Simulation summary

| crystal | space group | functional | result |
|---|---|---|---|
| InBO2 | P41 | DFT-r2SCAN | electron density-of-states effective mass 1.3 m0; effective density of states for electrons at T = 300 K 3.8e+19 per cm³; CB1–CB2 separation 0.17 eV; m_h* 4.8 m0; DOS effective mass m*_DOS (holes) 10 m0; VB effective density of states at 300 K 8.1e+20 per cm³ |
| WP4O12 | C2/m | r2SCAN+U | electron density-of-states effective mass 14 m0; effective density of states for electrons at T = 300 K 1.4e+21 per cm³; energy offset of the next same-spin conduction band 0.00 eV; DOS effective mass m*_DOS (holes) 23 m0; VB effective density of states at 300 K 2.8e+21 per cm³; valence-band separation E_v1 − E_v2 within the VBM spin channel 0.00 eV |
| La6NiGe2S14 | P3 | DFT-r2SCAN | electron density-of-states effective mass 4.8 m0; effective density of states for electrons at T = 300 K 2.7e+20 per cm³; energy offset of the next same-spin conduction band 0.00 eV; opposite-spin CB edge relative to the overall CB minimum 0.53 eV; m_h* 3.7 m0; DOS effective mass m*_DOS (holes) 3.7 m0 |
| Sb2S3 | C2/m | r2SCAN+rVV10 | electron density-of-states effective mass 0.85 m0; effective density of states for electrons at T = 300 K 2e+19 per cm³; CB1–CB2 separation 0.16 eV; m_h* 1.7 m0; DOS effective mass m*_DOS (holes) 4.3 m0; VB effective density of states at 300 K 2.3e+20 per cm³ |
| Ca2GaIrO6 | C2/m | DFT-r2SCAN | electron density-of-states effective mass 6.5 m0; effective density of states for electrons at T = 300 K 4.2e+20 per cm³; energy offset of the next same-spin conduction band 0.02 eV; m_h* 3.7 m0; DOS effective mass m*_DOS (holes) 5.8 m0; VB effective density of states at 300 K 3.5e+20 per cm³ |
| C17H14O3S2 | P-1 | r2SCAN+rVV10 | electron density-of-states effective mass 6.0 m0; effective density of states for electrons at T = 300 K 3.7e+20 per cm³; CB1–CB2 separation 0.00 eV; m_h* 22 m0; DOS effective mass m*_DOS (holes) 12 m0; VB effective density of states at 300 K 1.1e+21 per cm³ |
| AcHCl2 | P21/m | DFT-r2SCAN | electron density-of-states effective mass 3.2 m0; effective density of states for electrons at T = 300 K 1.5e+20 per cm³; CB1–CB2 separation 0.34 eV; m_h* 1.7 m0; DOS effective mass m*_DOS (holes) 3.1 m0; VB effective density of states at 300 K 1.4e+20 per cm³ |
| C13H7ClN2O2 | P-1 | r2SCAN+rVV10 | electron density-of-states effective mass 7.7 m0; effective density of states for electrons at T = 300 K 5.3e+20 per cm³; CB1–CB2 separation 0.07 eV; m_h* 4.6 m0; DOS effective mass m*_DOS (holes) 6.5 m0; VB effective density of states at 300 K 4.1e+20 per cm³ |
| Ra2SmBiO6 | Fm-3m | DFT-r2SCAN | electron density-of-states effective mass 0.90 m0; effective density of states for electrons at T = 300 K 2.1e+19 per cm³; CB1–CB2 separation 2.87 eV; m_h* 2.5 m0; DOS effective mass m*_DOS (holes) 10 m0; VB effective density of states at 300 K 8.2e+20 per cm³ |
| YTi2TaO8 | C2/m | DFT-r2SCAN | electron density-of-states effective mass 4.1 m0; effective density of states for electrons at T = 300 K 2.1e+20 per cm³; CB1–CB2 separation 0.08 eV; m_h* 2.2 m0; DOS effective mass m*_DOS (holes) 2.2 m0; VB effective density of states at 300 K 8e+19 per cm³ |
| Cs3VBr7 | P4/mbm | r2SCAN+U+rVV10 | electron density-of-states effective mass 0.76 m0; effective density of states for electrons at T = 300 K 1.7e+19 per cm³; energy offset of the next same-spin conduction band 0.11 eV; opposite-spin CB edge relative to the overall CB minimum 1.07 eV; m_h* 4.2 m0; DOS effective mass m*_DOS (holes) 11 m0 |
| C14H16N2S4 | C2/c | r2SCAN+rVV10 | electron density-of-states effective mass 4.7 m0; effective density of states for electrons at T = 300 K 2.6e+20 per cm³; CB1–CB2 separation 0.00 eV; m_h* 5.6 m0; DOS effective mass m*_DOS (holes) 5.6 m0; VB effective density of states at 300 K 3.3e+20 per cm³ |
| RbCoF3 | Cmcm | r2SCAN+U | electron density-of-states effective mass 31 m0; effective density of states for electrons at T = 300 K 4.3e+21 per cm³; energy offset of the next same-spin conduction band 0.00 eV; opposite-spin CB edge relative to the overall CB minimum 0.02 eV; DOS effective mass m*_DOS (holes) 15 m0; VB effective density of states at 300 K 1.5e+21 per cm³ |
| Rb2NaSrCl5 | Cmc21 | r2SCAN+rVV10 | electron density-of-states effective mass 0.44 m0; effective density of states for electrons at T = 300 K 7.3e+18 per cm³; CB1–CB2 separation 0.25 eV; m_h* 17 m0; DOS effective mass m*_DOS (holes) 12 m0; VB effective density of states at 300 K 9.8e+20 per cm³ |
| HoSbO4 | P21/c | DFT-r2SCAN | electron density-of-states effective mass 0.50 m0; effective density of states for electrons at T = 300 K 8.8e+18 per cm³; CB1–CB2 separation 1.62 eV; m_h* 5.5 m0; DOS effective mass m*_DOS (holes) 7.1 m0; VB effective density of states at 300 K 4.7e+20 per cm³ |
| Tl3VCl6 | P21/c | r2SCAN+U+rVV10 | electron density-of-states effective mass 3.7 m0; effective density of states for electrons at T = 300 K 1.8e+20 per cm³; energy offset of the next same-spin conduction band 0.00 eV; opposite-spin CB edge relative to the overall CB minimum 1.12 eV; m_h* 2.4 m0; DOS effective mass m*_DOS (holes) 2.5 m0 |